Calculated properties

compound  symmetry  case  measured  functional  remark  result
BaNiGa  P-6m2, #187  -  -  PET-OMat-S (machine-learned potential)  -  volume 25.6 A^3/atom
ordered Hg0.25Cd0.75O  Pmmm, #47  -  -  DFT-PBEsol  -  lowest ω_opt(Γ) (< 0 if imaginary) 71.98 cm^-1
Sr3BiSe4  I4/mmm, #139  -  -  r²SCAN+rVV10  -  elastic constant C11 111 GPa; elastic constant C12 25.3 GPa; elastic constant C13 12.6 GPa; elastic constant C33 131 GPa; elastic constant C44 15.0 GPa; elastic constant C66 12.4 GPa
NiFe(PO4)2  R3, #146  -  -  r²SCAN+U  -  formation energy relative to the convex hull 119 meV atom⁻¹; crystal density 3.60 g/cm3
NiZrWN4  P1, #1  -  -  DFT-r2SCAN  -  volume 12.1 A^3/atom
Ba4PtSeBr2  P2/m, #10  -  -  r²SCAN+rVV10  -  mean Bader effective charge Q_B of Ba 1.30 e; mean Bader effective charge Q_B of Pt -1.96 e; mean Bader effective charge Q_B of Se -1.47 e; mean Bader effective charge Q_B of Br -0.88 e
AuAgTe4  P2/c, #13  -  -  vdW-DF3-opt2  -  ΔH_f -0.04 eV/atom
RbAg(OH)4  C2/m, #12  -  -  r²SCAN+rVV10  -  net magnetization 0.00 Bohr magnetons per atom
TiNbSi4  F222  -2.4% uniaxial strain along [010]  -  MACE-MPA-0 (machine-learned potential)  -  strain energy 7.867 meV atom⁻¹; uniaxial stress σ (positive in tension) -7.321 GPa
ordered Sr0.5Ca0.5Ti2O5  P1, #1  under biaxial strain of -3% in the (100) plane  -  HSE12  -  theoretical bandgap energy 5.07 eV
L10 MnRh  P4/mmm, #123  -  ordered moment = 2.3 μB (tetragonal CuAu (L1_0) type, for Mn, 77 K, neutron diffraction)  OFR2  -  electronic density of states near the Fermi level (within about 0.2 eV) 0.745 states/eV per atom; Fermi velocity averaged over the Fermi surface 3.952 10⁵ m/s; spin polarization near the Fermi level 82.53 %; largest atomic spin magnetic moment 3.523 μB
Ra2CuPoO6  I4/mmm, #139  -  -  r²SCAN+U  -  zz component of the Po electric-field-gradient tensor in its principal axis system -27.1 ×10²¹ V/m²; η_Q(Po) 0.01
Rb2CdGaSb2  Ibam  -  -  r²SCAN+rVV10  -  volume-specific absorption cross-section σ_abs/V of a small sphere in H₂O (400–700 nm) 13 μm²/μm³; volume-specific absorption cross-section σ_abs/V of a small sphere in H₂O (700–1350 nm) 4.3 μm²/μm³
Y2Ni4RhSi3  P-4m2, #115  -  -  DFT-r2SCAN  -  mean Bader effective charge Q_B of Y 1.76 e; mean Bader effective charge Q_B of Ni -0.65 e; mean Bader effective charge Q_B of Rh -0.68 e; mean Bader effective charge Q_B of Si -0.08 e
In5SnSb3Te  P1, #1  -  -  r²SCAN + spin-orbit coupling  The undoped crystal's own electrons and holes change the coefficient by 10 μV/K or more up to 10¹⁹ per cm³ at 300 K, up to 10¹⁹ at 600 K and up to 10²⁰ at 900 K, and the second set's often at heavier doping and lower temperature too. Those values, of which some even have their sign reversed, hang on the gap, and on giving electrons and holes the same relaxation time. r2SCAN usually makes a gap too narrow. HSE06 gives these bands a gap of 0.12 eV  largest principal value of the undoped σ/τ tensor at room temperature 0.42 ×10¹⁸ per Ω m s; largest principal value of the undoped σ/τ tensor at 600 K 1.1 ×10¹⁸ per Ω m s; largest principal value of the undoped σ/τ tensor at 900 K 2.0 ×10¹⁸ per Ω m s; intrinsic conductivity per relaxation time σ/τ at room temperature along the second most conductive axis 0.40 ×10¹⁸ per Ω m s; intrinsic conductivity per relaxation time σ/τ at 600 K along the second most conductive axis 1.1 ×10¹⁸ per Ω m s; intrinsic conductivity per relaxation time σ/τ at 900 K along the second most conductive axis 2.0 ×10¹⁸ per Ω m s
zincblende MgSe  F-43m, #216  p-type transport  -  r²SCAN + spin-orbit coupling  -  max. power factor/τ (T = 300 K) 12 ×10¹⁰ W/(m K² s); max. power factor/τ (T = 600 K) 39 ×10¹⁰ W/(m K² s); max. power factor/τ (T = 900 K) 69 ×10¹⁰ W/(m K² s)
ordered La2AgGa0.5Al0.5  R-3m, #166  -  -  DFT-r2SCAN  -  optical reflectivity R at 450 nm 55 %; optical reflectivity R at 550 nm 57 %; optical reflectivity R at 633 nm 54 %; optical reflectivity R at 650 nm 54 %
fergusonite YNbO4  C2/c  Y vacancy  -  r²SCAN with HSE06 band edges  further charges may be stable  (0/−3) charge transition level above the VBM 1.35 eV; (0/−3) charge transition level below the CBM 3.89 eV
Na4P2Se6  Cmce, #64  -  -  DFT-HSE06  -  theoretical bandgap energy 2.92 eV
VRh  P4/mmm, #123  sheared by +3.38% between the [110] and [001] axes  -  CHGNet 0.3.0 (machine-learned potential)  doubtful: it relaxed to a cell whose proportions differ from the given one's by over 8%  strain energy 2.149 meV atom⁻¹; σ_shear 1.504 GPa
AsBi5  Cm, #8  -  -  HSE06+D3(BJ)  -  electronic density of states near the Fermi level (within about 0.4 eV) 0.222 states/eV per atom
Sc3PTe  P21/m, #11  -  -  DFT-r2SCAN  -  3d orbital population per Sc atom (occupied states) 2.0; mean energy of the filled scandium 3d states measured from the Fermi level -2.04 eV; 3p orbital population per P atom (occupied states) 4.1; mean energy of the filled phosphorus 3p states measured from the Fermi level -3.68 eV; 5s orbital population per Te atom (occupied states) 1.7; mean energy of the filled tellurium 5s states measured from the Fermi level -12.69 eV
Cu2MgSiSeS3  Cm, #8  N dopant on a S site, 2a (0.89, 0, 0.73), allowed μ_i giving the lowest defect ΔH_f  -  r²SCAN with HSE06 band edges  further charges may be stable  charge-state 0 formation energy (E_F at the VB maximum) 2.39 eV; charge-state -1 formation energy (E_F at the VB maximum) 3.16 eV
ScSbSe  I4/mmm  -  -  SOGGA11  doubtful: the k-mesh, or the interpolation on it, may be too coarse  electronic density of states near the Fermi level (within about 0.2 eV) 0.083 states/eV per atom
V2O3F  Imma, #74  -  -  r²SCAN+U  -  r.m.s. amplitude of vibration of vanadium parallel to the a axis at 298 K 0.056 angstrom; rms displacement u_rms of V along [010] at T = 298 K 0.057 angstrom; u_rms,∥c(V, 298 K) 0.071 angstrom; r.m.s. amplitude of vibration of oxygen parallel to the a axis at 298 K 0.069 angstrom; rms displacement u_rms of O along [010] at T = 298 K 0.070 angstrom; u_rms,∥c(O, 298 K) 0.085 angstrom
paraelectric SbSI  -  -  -  r²SCAN+rVV10  -  modulus of elasticity in shear 12 GPa; Young's modulus (Y) 31 GPa
C26H32F2S2  P-1, #2  -  -  DFT-HSE06  -  theoretical minimum vertical gap between the valence and conduction bands 2.98 eV; theoretical energy gap including spin-orbit interaction 2.98 eV
(131)-oriented Sc6N5 surface  C2/m, #12  -  -  DFT-r2SCAN  -  work function 2.50 eV
Ba2MgAl2As4  C2/m  (001) surface, ending in Ba over As, from the bulk band edges  -  r²SCAN+rVV10  The ionisation energy lies outside the usual range, so it may be wrong  surface electron affinity χ 0.87 eV
amorphous La2O3  -  O vacancy  -  DFT-HSE06  this method missed its lab check; a learned potential made the glass; only 5 of 11 sites gave a value  standard deviation of the vertical +2 → +1 trap level above the valence band edge, taken over sites 0.32 eV; standard deviation of the vertical -2 → -1 trap level above the valence band edge, taken over sites 0.13 eV
MnNiAs2  Pmn21, #31  -  -  DFT-r2SCAN  -  plasma frequency ω_p 3.56 eV; Fermi velocity v_F (rms) 4.20 ×10⁵ m/s; interconnect figure of merit ρλ 17.3 ×10⁻¹⁶ Ω m²; min. plasma freq. 3.13 eV; maximum plasma frequency 4.11 eV; best-axis ρλ 12.8 ×10⁻¹⁶ Ω m²
Ti2W3N5  Ama2, #40  -  -  DFT-r2SCAN  -  crystal density 12.10 g/cm3; E_coh per atom 6.77 eV/atom; Fermi-level density of states 0.22 per eV per atom